DFT results

Y$_{5}$Al$_{2}$ in #72 by r²SCAN → Bader partial charge averaged over Y sites 1.01 e, Bader partial charge averaged over Al sites -2.52 e
Y$_{10}$Al$_{3}$Bi$_{3}$ in #189 by r²SCAN → Bader partial charge averaged over Y sites 1.30 e, Bader partial charge averaged over Al sites -2.26 e, Bader partial charge averaged over Bi sites -1.98 e